[DFT (r2SCAN)] Mo4Nb5Pd (space group #123): energy above the hull (EAH) = 48 meV per atom, cohesive energy per atom = 6.00 eV/atom, density of states at the Fermi level = 0.86 per eV per atom, bare linear specific-heat coefficient γb = 20.3 mJ/(mol K²), mass per unit volume = 9.48 g/cm³
[DFT (r2SCAN)] Zr6NiGa2 (space group P-62m): energy above the hull (EAH) = 11 meV per atom, cohesive energy per atom = 5.39 eV/atom, density of states at the Fermi level = 1.07 per eV per atom, bare linear specific-heat coefficient γb = 22.59 mJ/(mol K²), mass per unit volume = 6.90 g/cm³